DFT results

Within r²SCAN, TiNbC (space group Cm) is found to have a cell volume V of 244.0 Å³ and a number of atoms in the cell of 18.

Within r²SCAN, PtPb2 (space group Fm-3m) is found to have a cell volume V (12 atoms) of 308.3 Å³.

LaGa$_{2}$Ge$_{2}$ (space group P$\bar{3}$m1, no. 164) was studied in LDA, where its cell volume V (5 atoms) equals 108.4 Å³.

CsCl-type LiAg (space group Pm-3m) was studied in r²SCAN, where its cell volume V equals 30.99 Å³, its number of formula units Z equals 1 and its volume per atom equals 15.49 Å³.

Within r2SCAN+rVV10, CsRb$_{2}$BiCl$_{6}$ (space group P2$_{1}$/c, no. 14) is found to have a cell volume V of 700.8 Å³, a number of formula units Z of 2 and a volume per atom of 35.04 Å³.

C$_{12}$H$_{17}$N$_{3}$O$_{2}$S (space group P$\bar{1}$, no. 2) was studied in r2SCAN+rVV10, where its cell volume V equals 636.3 Å³ and its number of formula units Z equals 2.

Within HSE06, Na$_{2}$CdSe$_{2}$ (space group I$\bar{4}$2d, no. 122) is found to have a cell volume V (20 atoms) of 526.8 Å³ and a volume per atom of 26.34 Å³.

Pb$_{3}$SnTi$_{2}$O$_{9}$ (space group P4mm, no. 99) was studied in SevenNet-l3i5 (machine-learned potential), where its cell volume V (Z = 1) equals 217.9 Å³.

SrMoWS$_{6}$ (space group C2/m, no. 12) was studied in r²SCAN, where its cell volume V equals 855.9 Å³ and its number of atoms in the cell equals 36.

YNb (space group Pm$\bar{3}$m, no. 221) was studied in PET-OMAD-S (machine-learned potential), where its cell volume V equals 44.86 Å³, its number of formula units Z equals 1 and its volume per atom equals 22.43 Å³.

Fe$_{8}$Sn (space group R$\bar{3}$, no. 148) was studied in r²SCAN, where its cell volume V (hexagonal axes) equals 340.5 Å³ and its number of atoms in the cell equals 27.

Sc$_{2}$InAlN$_{4}$ (space group P3m1, no. 156) was studied in WC, where its cell volume V (8 atoms) equals 109.1 Å³ and its volume per atom equals 13.64 Å³.

Within r²SCAN, La2(HPO3)3·H2O (space group C2/c) is found to have a cell volume V (160 atoms) of 1944 Å³ and a volume per atom of 12.15 Å³.

Sr$_{2}$Ba$_{2}$IrRhO$_{8}$ (space group Amm2, no. 38) was studied in PBEsol, where its cell volume V (Z = 2) equals 402.1 Å³ and its volume per atom equals 14.36 Å³.

Within PET-OMat-S (machine-learned potential), La$_{2}$CoIrGe$_{2}$ (space group P$\bar{4}$m2, no. 115) is found to have a cell volume V of 130.0 Å³ and a number of atoms in the cell of 6.

Within LDA, Ba$_{6}$Cd$_{2}$In (space group Fmmm, no. 69) is found to have a cell volume V (36 atoms) of 1490 Å³ and a volume per atom of 41.39 Å³.

Gd3RuIr (space group P63/m) was studied in PBE+U, where its cell volume V (Z = 2) equals 245.5 Å³.

Within r²SCAN, La2Zn6Pb3Si (space group P-6m2) is found to have a cell volume V (12 atoms) of 270.7 Å³.

Ca$_{7}$Zr$_{8}$Sn(BO$_{3}$)$_{16}$ (space group R$\bar{3}$, no. 148) was studied in PBE0, where its cell volume V (hexagonal axes) equals 2755 Å³ and its number of atoms in the cell equals 240.

Ga$_{2}$AlP$_{3}$ (space group I$\bar{4}$m2, no. 119) was studied in WC, where its cell volume V (Z = 2) equals 246.8 Å³.

LiZr5Ga3 (space group R-3c) was studied in r²SCAN, where its cell volume V (hexagonal axes, Z = 6) equals 1045 Å³.

YAu$_{3}$P$_{2}$ (space group Fd$\bar{3}$m, no. 227) was studied in r2SCAN+rVV10, where its cell volume V equals 1860 Å³ and its number of formula units Z equals 16.

Rb$_{6}$OBr$_{4}$ (space group R$\bar{3}$c, no. 167) was studied in PBEsol, where its cell volume V (hexagonal axes) equals 2389 Å³ and its number of formula units Z equals 6.

half-Heusler MgCuBi (space group F$\bar{4}$3m, no. 216) was studied in PBEsol+SOC, where its cell volume V (Z = 4) equals 255.6 Å³.